Simulation summary

r²SCAN predicts that La2CuSn3 (Cm) has an electrons per atom (filled shells, La 5d) of 2.3, a band centre from the Fermi level (filled shells, La 5d) of -2.04 eV, an electrons per atom (filled shells, La 4f) of 0.1, a band centre from the Fermi level (filled shells, La 4f) of -1.53 eV, an electrons per atom (filled shells, Cu 3d) of 9.7 and a band centre from the Fermi level (filled shells, Cu 3d) of -3.16 eV.

r²SCAN gives Mg3PtAl3Ge2 (magnesium platinum aluminum germanide) (No. 189) an electrons per atom (filled shells, Pt 5d) of 9.1, a band centre from the Fermi level (filled shells, Pt 5d) of -4.33 eV, an electrons per atom (filled shells, Al 3p) of 2.4, a band centre from the Fermi level (filled shells, Al 3p) of -4.09 eV, an electrons per atom (filled shells, Ge 4s) of 1.5 and a band centre from the Fermi level (filled shells, Ge 4s) of -8.70 eV.